Simulation summary

Crystal & Space group & Method & Remark & Result \\
\hline
orthorhombic Ga$_{2}$Co$_{3}$Mn$_{3}$N$_{2}$ & Pmmm & DFT-PBEsol & another spin order may be lower & net moment 1.95 μB/formula unit \\
cubic PaB$_{6}$ & Pm-3m & DFT (r2SCAN) & - & magnetic moment 0.00 μB/formula unit \\
Rh5In6 & P4/mmm & DFT-PBE & - & net magnetic moment 0.00 μB per formula unit \\
monoclinic BiPbAlGaMgLi & P2$_{1}$/m & DFT (r2SCAN) & - & net magnetic moment 0.00 μB/formula unit \\
TiNi2Cu & Pmmn & DFT (r2SCAN) & - & total magnetic moment 0.00 μB per formula unit \\
tetragonal Ag$_{2}$PtPdMg$_{4}$ & P4/mmm & r2SCAN+rVV10 & - & total magnetic moment per formula unit 0.00 μB \\
tetragonal Al$_{5}$Rh$_{4}$Ta & P4/mmm & DFT (r2SCAN) & - & net magnetic moment 0.00 μB/formula unit \\
tetragonal TlH$_{4}$F$_{5}$ & I4$_{1}$/a & r2SCAN+rVV10 & - & magnetic moment 0.00 μB/formula unit \\